Computed values

formula & symmetry & functional & elastic constant C44 [GPa] & Poisson's ratio (Hill average) & longitudinal speed of sound in a polycrystal [km/s] & transverse speed of sound in a polycrystal [km/s] & elastic Debye temperature [K] \\
\hline
MnNi4 & No. 87 & DFT-PBEsol & 142.3 & 0.292 & 6.098 & 3.303 & 497.0 \\
ordered HgSe0.8Te0.2 & No. 160 & DFT-PBEsol & 12.15 & 0.370 & 2.904 & 1.319 & 142.6 \\
TiCu3 & No. 194 & MACE-MPA-0 (machine-learned potential) & 43.33 & 0.357 & 4.956 & 2.334 & 330.1 \\
Sc4CoZnGa2 & R-3m & SevenNet-0 (machine-learned potential) & 17.32 & 0.393 & 4.636 & 1.950 & 251.0 \\